{"formula": "Ti2Rh", "sg": "I4/mmm", "case": "-1% biaxial strain parallel to (100)", "xc": "DFT-HSE06", "min. optical phonon freq. at Γ (imag. as negative) [1/cm]": 182.3}
{"formula": "PtCu3Au2", "sg": "Cmmm", "xc": "DFT-r2SCAN", "mean Bader charge on platinum atoms [e]": -0.47, "mean Bader charge on copper atoms [e]": 0.37, "mean Bader charge on gold atoms [e]": -0.33}
{"formula": "C18H17ClFNOS", "sg": "P21", "xc": "r²SCAN+rVV10", "m_e* [m_0]": 7.00}
{"formula": "Sr2VO4", "sg": "P21/c", "xc": "r²SCAN+U shifted to the HSE06 gap", "n (λ = 589 nm, E at 5° to c)": 1.88, "real part of the refractive index for E ∥ b at 589 nm": 1.93, "index of refraction at 589 nm approximately perpendicular to the bc-plane": 1.94}
{"formula": "Sc6RuRh5", "sg": "Cmmm", "xc": "DFT-r2SCAN", "imaginary part of the interband dielectric function at 3 eV": 7.8, "imaginary part of the interband dielectric function at 5 eV": 14}
{"formula": "high-pressure vanadyl pyrophosphate", "xc": "r²SCAN+U", "rms atomic displacement of vanadium per Cartesian direction at 0 K [Å]": 0.037, "rms atomic displacement of phosphorus per Cartesian direction at 0 K [Å]": 0.038, "rms atomic displacement of oxygen per Cartesian direction at 0 K [Å]": 0.057}
{"formula": "CuMoO3F2", "sg": "P21/m", "xc": "DFT-r2SCAN", "pressure derivative of the highest mode frequency [cm-1/GPa]": 4.5, "Grüneisen parameter of the highest-frequency mode": 0.33, "minimum mode Grüneisen parameter for frequencies at or above 50 cm-1": -0.51, "bulk modulus [GPa]": 73}
{"formula": "SbAs2P", "sg": "Pm", "xc": "r²SCAN+rVV10", "CIELAB lightness L*": 76, "colour parameter a*": 1, "b*": -3, "CIELAB chroma": 3}
{"formula": "BiSc3S6", "sg": "P21/m", "case": "(001) slab, outermost layer Sc, subsurface S", "xc": "DFT-r2SCAN", "surface energy [J m⁻²]": 0.68}
{"formula": "GeBi2Se4", "sg": "R-3m", "case": "-1.6% biaxial strain parallel to (0001)", "xc": "PET-OMat-S (machine-learned potential)", "ΔE vs. the undeformed cell [meV/atom]": 2.405, "average of the two in-plane principal stresses (tension taken as positive) [GPa]": -0.947}
{"formula": "La2(C3H2O6)3·6H2O", "sg": "R32", "xc": "r²SCAN+rVV10", "E above hull [meV/atom]": 74, "cohesive energy [eV per atom]": 4.91, "mass density [g/cc]": 2.28}
{"formula": "Sr2MoO4", "sg": "Pbca", "xc": "DFT-HSE06", "maximum absolute local magnetic moment on Mo (atomic-sphere integration) [Bohr magnetons]": 0.96}